DFT results

* Tl2C2O4 [P21/c]: r²SCAN (remark: without LO-TO splitting) top optical phonon 1589 cm⁻¹
* trigonal RbCuGeF₆ [P312]: BEEF-vdW (remark: without LO-TO splitting) top optical phonon 538 cm⁻¹
* orthorhombic AuSn₂ [Pnnm]: GGA-PBEsol (remark: without LO-TO splitting) top optical phonon 173 cm⁻¹
* tetragonal GaCrAsO₆ [P4₂nm]: r²SCAN+U (remark: has imaginary modes; without LO-TO splitting) top optical phonon 818 cm⁻¹